compound	symmetry	method	result
Sr3RhPt2	P63/mcm	r2SCAN+rVV10	unit-cell volume 324.5 Å³; number of formula units Z 2
Cu2NiCo	Pmmm, No. 47	MACE-MPA-0 (machine-learned potential)	volume of the unit cell (Z = 1) 45.92 Å³; volume per atom 11.48 Å³
In2PN	P4/mmm, No. 123	PET-OMat-S (machine-learned potential)	unit-cell volume (4 atoms) 69.25 Å³
anatase (titania)	-	r²SCAN	unit cell volume 137.5 Å³; number of atoms in the cell 12; volume per atom 11.46 Å³
Ga4AuMg5	P4/mmm, No. 123	r²SCAN	volume of the conventional unit cell 183.8 Å³; number of atoms in the cell 10
SrPbO3	Cmcm	r²SCAN	unit cell volume (20 atoms) 289.2 Å³; volume per atom 14.46 Å³
Hf2MnSrO6	Pmc21, No. 26	r2SCAN+U	unit cell volume (20 atoms) 255.0 Å³; volume per atom 12.75 Å³
Zn4TaTi	P4/mmm, No. 123	rev-vdW-DF2	unit-cell volume (Z = 1) 90.21 Å³
NbTaAg2O6	R-3, No. 148	WC	unit-cell volume (hexagonal axes) 360.7 Å³; number of atoms in the cell 30
TlMgCl3 (thallium magnesium chloride)	Pnma, No. 62	r²SCAN	unit-cell volume (Z = 4) 492.0 Å³
ScGeBO5	P-1	r²SCAN	volume of the conventional unit cell (16 atoms) 146.1 Å³; volume per atom 9.130 Å³
SnMg6Ca2P6	R-3, No. 148	r²SCAN	unit-cell volume (hexagonal axes, Z = 3) 976.5 Å³
MoV3Si2	Fmm2, No. 42	HSE	cell volume V 319.2 Å³; number of formula units Z 4
Mg2Hg8S2Te7Se	Pm	r²SCAN	volume of the conventional unit cell 649.7 Å³; number of formula units Z 1; volume per atom 32.48 Å³
SrO2 (strontium peroxide)	Cmcm, No. 63	r²SCAN	unit cell volume (Z = 4) 208.5 Å³
Sr3NiNb2O9 (strontium nickel niobate)	P-3m1, No. 164	PBE+U	volume of the unit cell (15 atoms) 199.2 Å³
Ru2CuAg3	Amm2, No. 38	SevenNet-l3i5 (machine-learned potential)	conventional cell volume 187.0 Å³; number of formula units Z 2; volume per atom 15.59 Å³
Au4Sc2HgAgSi4	Imm2, No. 44	HSE	volume of the conventional unit cell (24 atoms) 431.9 Å³
RuNbTa	Fmm2, No. 42	HSE	volume of the unit cell (Z = 4) 196.3 Å³
La2NbAg	P-1	r²SCAN	unit cell volume 2028 Å³; number of atoms in the cell 72; volume per atom 28.17 Å³
W3Ti2	R-3m, No. 166	MACE-MPA-0 (machine-learned potential)	unit-cell volume (hexagonal axes, Z = 3) 242.3 Å³
VMoF6	R-3	r2SCAN+U	conventional cell volume (hexagonal axes) 316.6 Å³; number of atoms in the cell 24
Pd2SiGe	Pmc21, No. 26	GGA-PBE	cell volume V 126.6 Å³; number of formula units Z 2; volume per atom 15.82 Å³
ZnCdSe2	P-4m2, No. 115	GGA-PBE	volume of the conventional unit cell 106.0 Å³; number of formula units Z 1
Li5HF4	C2/m, No. 12	r²SCAN	unit-cell volume 158.0 Å³; number of formula units Z 2
CsCl-type RbI	Pm-3m	GGA-PBEsol	cell volume V 82.69 Å³; number of atoms in the cell 2; volume per atom 41.35 Å³
Pt3HgIn2	P-6m2	r2SCAN+rVV10	unit cell volume (Z = 1) 122.3 Å³; volume per atom 20.39 Å³
Al2Nb5Ti	P-4m2, No. 115	vdW-DF2	unit cell volume 146.0 Å³; number of formula units Z 1; volume per atom 18.25 Å³
MoWNb2	Fm-3m, No. 225	SevenNet-l3i5 (machine-learned potential)	cell volume (16 atoms) 273.6 Å³
Mg2La4TlGaN2	I4/mmm	PET-OMat-S (machine-learned potential)	cell volume V 470.8 Å³; number of formula units Z 2
B3AlP3Sb	Cm, No. 8	SevenNet-l3i5 (machine-learned potential)	unit cell volume (Z = 2) 241.4 Å³
CuNaS2	C2/m, No. 12	HSE	volume of the unit cell (8 atoms) 169.4 Å³